compound & space group & method & largest spin magnetic moment in an atom-centered sphere [μB] \\
\hline
Zr2FeGa3 & Cm & r2SCAN & 2.53 \\